First-principles data

Li4FeTaO6 [C2] was studied in r2SCAN+U, where its absolute value of the spin moment μS at the Fe site (SOC included) equals 3.98 Bohr magnetons.